crystal, space group, functional, remark, result
chalcopyrite-type LiPN₂, -, the RPA on formation and cohesion (on r2SCAN's orbitals), -, formation energy by the RPA -0.85 eV per atom; cohesive energy by the RPA 4.43 eV per atom
Cu₈As, "I4/mmm, tetragonal", the RPA on formation and cohesion (on r2SCAN's orbitals), from grey As, formation energy by the RPA 0.00 eV per atom
ZrRh6Ge3P, P-6m2, the RPA on formation and cohesion (on r2SCAN's orbitals), from hcp Zr, formation energy by the RPA -0.70 eV per atom
inverse Heusler Mn₂CoSi, -, the RPA on formation and cohesion (on r2SCAN's orbitals), from α-Mn and ferromagnetic hcp Co, formation energy by the RPA -0.27 eV per atom